r²SCAN gives orthorhombic CaTcO3 (#62) (T = 600 K) a frequency below which heat is carried in 100 nm grains (50%) of 105 cm-1 and a frequency below which heat is carried in 100 nm grains (90%) of 445 cm-1.

r²SCAN+rVV10 gives monoclinic ordered Ba0.25Sr0.25Ca0.5Se (#10) (T = 600 K) a frequency below which heat is carried in 100 nm grains (50%) of 61 cm-1 and a frequency below which heat is carried in 100 nm grains (90%) of 119 cm-1.

r²SCAN predicts that SrHCl (P4/nmm) (at 600 K) has a frequency below which heat is carried in 100 nm grains (50%) of 83 cm-1 and a frequency below which heat is carried in 100 nm grains (90%) of 150 cm-1.

r²SCAN predicts that tetragonal Cu2ZnO4 (#88) (T = 300 K) has a frequency below which heat is carried in 100 nm grains (50%) of 83 cm-1 and a frequency below which heat is carried in 100 nm grains (90%) of 236 cm-1.

r²SCAN+U predicts that rhombohedral Sr3YFeO6 (#167) (T = 600 K) has a frequency below which heat is carried in 100 nm grains (50%) of 83 cm-1 and a frequency below which heat is carried in 100 nm grains (90%) of 297 cm-1.

r²SCAN predicts that cubic FeZrTe (#216) (T = 300 K) has a frequency below which heat is carried in 100 nm grains (50%) of 122 cm-1 and a frequency below which heat is carried in 100 nm grains (90%) of 192 cm-1.

r²SCAN gives triclinic PrB2O4Cl (#2) (T = 300 K) a frequency below which heat is carried in 100 nm grains (50%) of 175 cm-1 and a frequency below which heat is carried in 100 nm grains (90%) of 796 cm-1.

r²SCAN predicts that PbSb2O6-type SrSb2O6 (P-31m) (at 300 K) has a frequency below which heat is carried in 100 nm grains (50%) of 88 cm-1 and a frequency below which heat is carried in 100 nm grains (90%) of 299 cm-1.